Q: What does r2SCAN+D3(BJ) give for Sb2S2Se (space group R-3m)?
A: The cell volume (hexagonal axes, 15 atoms) is 376.8 Å³.

Task: estimate the r²SCAN result for Ba5Pb3 (space group I4/mcm).
Answer: cell volume (32 atoms) 1451 Å³ and volume per atom 45.35 Å³

Q: What does r²SCAN give for LiSiAsS (space group P3m1)?
A: The volume of the conventional unit cell (4 atoms) is 82.16 Å³.

Task: estimate the r²SCAN result for K4Ta2Se9 (space group P21/c).
Answer: unit cell volume (60 atoms) 1965 Å³

Task: estimate the PBE result for RbAgHfTe3 (space group P21/m).
Answer: unit cell volume 402.6 Å³ and number of formula units Z 2

Task: estimate the LDA result for Sn3C2Ge (space group P3m1).
Answer: cell volume V 111.9 Å³ and number of atoms in the cell 6

Q: What does r2SCANh give for Rh2TiSn (space group I4/mmm)?
A: The cell volume (8 atoms) is 122.9 Å³.

Task: estimate the r2SCAN+SOC result for Pb3S2I2 (space group C2/m).
Answer: unit cell volume 500.9 Å³ and number of formula units Z 2

Task: estimate the PET-OMat-S+D3(BJ) (machine-learned potential) result for BiSbTe3 (space group Cm).
Answer: cell volume V 329.1 Å³ and number of formula units Z 2

Q: What does r2SCAN+rVV10 give for K6Na2LiSb3Se6S6 (space group Fmm2)?
A: The unit-cell volume is 2605 Å³ and the number of formula units Z is 4.

Task: estimate the PET-MAD-S 1.6+D3(BJ) (machine-learned potential) result for BaSrPt2Te2 (space group Imm2).
Answer: cell volume 659.3 Å³ and number of atoms in the cell 24

Q: What does BLYP give for LuAuTe2 (space group R-3m)?
A: The unit-cell volume (hexagonal axes) is 461.5 Å³, the number of atoms in the cell is 12 and the volume per atom is 38.46 Å³.

Task: estimate the r²SCAN result for AlB4Sb5 (space group Imm2).
Answer: unit cell volume 404.1 Å³, number of atoms in the cell 20 and volume per atom 20.20 Å³

Task: estimate the rev-vdW-DF2 result for ZrSn(BO3)2 (space group R-3).
Answer: unit cell volume (hexagonal axes, 30 atoms) 366.3 Å³

Task: estimate the r²SCAN result for GdHg2Sn (space group Fm-3m).
Answer: unit cell volume 396.0 Å³, number of atoms in the cell 16 and volume per atom 24.75 Å³

Q: What does r²SCAN give for magnesium gallium oxide (space group R3m)?
A: The unit cell volume (hexagonal axes) is 866.9 Å³ and the number of atoms in the cell is 84.